Calculated properties

r2SCAN gives ordered Hf<sub>0.5</sub>Ti<sub>1.5</sub>CAs [#156] an ε″ (interband, 0.5 eV) of 40, an ε″ (interband, 0.75 eV) of 18, an ε″ (interband, 1 eV) of 15, an ε″ (interband, 1.25 eV) of 17, an ε″ (interband, 1.5 eV) of 18 and an ε″ (interband, 2 eV) of 16.
r²SCAN shifted to the HSE06 gap predicts that K<sub>3</sub>CmF<sub>8</sub> [#139] has a calculated offset of the absorption onset above the band gap of 0.03 eV, a threshold energy for direct absorption of 10 per micrometer of 1.22 eV and a η<sub>max</sub> of an ideal 0.5 μm thick solar cell (direct transitions only) of 26.3 %.
HSE06 predicts that an iron interstitial in ordered PbZr<sub>0.5</sub>Ti<sub>0.5</sub>O<sub>3</sub> [#160] (remark: further charges may be stable) has a transition level (3+/4+) above E<sub>v</sub> of 1.06 eV, a transition level (3+/4+) below E<sub>c</sub> of 2.84 eV, a triple donor level (2+/3+) above E<sub>v</sub> of 1.90 eV, a triple donor level (2+/3+) below E<sub>c</sub> of 1.99 eV, a double donor level (+/2+) above E<sub>v</sub> of 2.70 eV and a double donor level (+/2+) below E<sub>c</sub> of 1.19 eV.
r2SCAN gives Cu3ZnO4 [P-4m2] a max. atomic moment of 0.61 μ_B, a saturation magnetization of 0.00 T and a FM stabilisation energy against the most favourable competing order of -41 meV per magnetic atom.
r²SCAN+rVV10 predicts that glassy SiO<sub>2</sub>–CaO–Al<sub>2</sub>O<sub>3</sub> (63.2 mol% SiO<sub>2</sub>, 31.6 mol% CaO, 5.3 mol% Al<sub>2</sub>O<sub>3</sub>) (remark: a learned potential made the glass) has a Cahill minimum lattice thermal conductivity at 300 K of 1.0 W/m·K, a Cahill-Pohl lower limit to the thermal conductivity at high T of 1.2 W/m·K, a longitudinal sound velocity v<sub>l</sub> of 5.69 km s⁻¹ and a transverse speed of sound of 3.18 km s⁻¹.
PET-OMat-S (machine-learned potential) predicts that Zr3PdAl3Si2 [P-62m] has a formation enthalpy of -0.74 eV/atom.
r2SCAN gives La<sub>8</sub>Ru<sub>3</sub>Ir [#8] a mean atoms-in-molecules (AIM) charge on La of 0.92 e, a mean atoms-in-molecules (AIM) charge on Ru of -1.78 e and a mean atoms-in-molecules (AIM) charge on Ir of -2.04 e.
r²SCAN+rVV10 gives a (40-1)-oriented SnSe<sub>5</sub> surface [#12] (outermost layer Se, subsurface Se, Sn and Se, from the bulk band edges) a surface EA of 5.65 eV.